First-principles data

| compound | symmetry | case | theory | remark | result |
|---|---|---|---|---|---|
| EuYbH2I2 | P4mm | - | r2SCAN+rVV10 shifted to the HSE06 gap | - | computed onset–gap separation (E_onset − E_gap) 0.59 eV; direct absorption onset at α = 10 μm⁻¹ 3.19 eV; direct absorption coefficient at 589 nm 0.00 per μm; ideal solar conversion efficiency of a 0.5 micron thick PV cell without phonon-assisted absorption 9.6 % |
| Ni2Mn3O8 | P6_3mc | - | r2SCAN+U+rVV10 | - | B0 176 GPa |
| lithiated spinel lithium manganese(III) oxide | - | - | r2SCAN+U | - | B/G 1.56; vl 7.06 km/s; transverse speed of sound 4.15 km/s; average sound velocity 4.60 km/s; Debye characteristic temperature 652 K; minimum phonon thermal conductivity 1.9 W m⁻¹ K⁻¹ |
| RbSnInBr6 | P312 | - | HSE06 | - | elastic stiffness coefficient c44 4.32 GPa; highest Γ-point phonon frequency of the simulation cell 175.3 cm^-1; polycrystalline Poisson's ratio ν (Hill average) 0.359; longitudinal acoustic velocity (polycrystalline average) 2.047 km/s; isotropic aggregate VS 0.961 km/s; elastic Debye temperature θD 94.05 K |
| Cs3Bi2PuS6 | C2/m | - | r2SCAN+rVV10 | - | magnetisation μ0M 0.16 T |
| BaYCuTe2Se | Cmcm | Mg atom occupying a Cu lattice site | HSE06 | - | ε(0/+1) − Ev 1.24 eV; donor ionization energy (0/+1) 0.03 eV |
| Cu2MgIn2S5 | Cm | - | r2SCAN + spin-orbit coupling | The undoped crystal's own electrons and holes change the coefficient by 10 μV/K or more up to 10¹⁹ per cm³ at 600 K and up to 10¹⁹ at 900 K, and the second set's often at heavier doping and lower temperature too. Those values, of which some even have their sign reversed, hang on the gap, and on giving electrons and holes the same relaxation time. r2SCAN usually makes a gap too narrow | intrinsic electrical conductivity in the most conductive direction divided by the relaxation time at room temperature 0.0010 ×10¹⁸ per Ω m s; intrinsic electrical conductivity in the most conductive direction divided by the relaxation time at 600 K 0.12 ×10¹⁸ per Ω m s; intrinsic electrical conductivity in the most conductive direction divided by the relaxation time at 900 K 0.73 ×10¹⁸ per Ω m s; undoped electrical conductivity over relaxation time along the second principal axis at room temperature 0.00072 ×10¹⁸ per Ω m s; undoped electrical conductivity over relaxation time along the second principal axis at 600 K 0.091 ×10¹⁸ per Ω m s; undoped electrical conductivity over relaxation time along the second principal axis at 900 K 0.55 ×10¹⁸ per Ω m s |
| GST124(0001) [R-3m] on zirconia(101) [P4_2/nmc] | - | - | r2SCAN+rVV10 | - | work of separation 0.33 J/m²; shortest nearest-neighbour distance across the interface 3.22 Å; potential step due to the interface dipole -0.20 eV |
| Pb3Hg5S6Se2 | P3m1 | - | SG4 | - | ΔHf -0.17 eV/atom |
| AsSe2 | C2/m | - | r2SCAN+rVV10 | - | mean net atomic charge of As from Bader analysis 0.60 e; mean net atomic charge of Se from Bader analysis -0.30 e |
| CdSiF6 | R-3 | under biaxial strain of +1% in the (10-10) plane | HSE06 | - | wavenumber of the lowest-lying optical phonon at the Brillouin zone centre (negative if imaginary) 82.60 cm^-1 |
| LiMn4O8 | P2_12_12_1 | at 300 kelvin | r2SCAN+U | - | lattice thermal conductivity κL of an individual 100 nm crystallite along the a axis 6.5 W m⁻¹ K⁻¹; b-axis lattice thermal conductivity of a single 100 nm grain 6.7 W m⁻¹ K⁻¹; c-axis lattice thermal conductivity of a single 100 nm grain 6.5 W m⁻¹ K⁻¹ |
| Sr2Ag2ZrS5(0 1 0) | C2/m | 7.7 Å thick layer | HISS | - | surface ionization energy 6.41 eV |
| Ti4RhPd3 | P4/mmm | - | r²SCAN | - | L* (CIELAB colour) 76; a* 3; b* (CIELAB color) 3; metric chroma C*ab 5 |
| Ti6MnCu | I4/mmm | - | r²SCAN | - | Ti 3d partial density of states at the Fermi level per eV per Ti atom 0.89; Mn 3d partial density of states at the Fermi level per eV per Mn atom 0.31; Cu 3d partial density of states at the Fermi level per eV per Cu atom 0.11 |
| interface of β-(Al0.25Ga0.75)2O3 with β-Al0.75In0.5Ga0.75O3, (010) orientation, at the in-plane lattice constant of β-(Al0.25Ga0.75)2O3 | - | - | a dielectric-dependent hybrid + spin-orbit coupling | - | CBO (β-Al0.75In0.5Ga0.75O3 − β-(Al0.25Ga0.75)2O3) -0.608 eV; computed band gap Eg of β-(Al0.25Ga0.75)2O3 5.583 eV; computed band gap Eg of β-Al0.75In0.5Ga0.75O3 4.937 eV |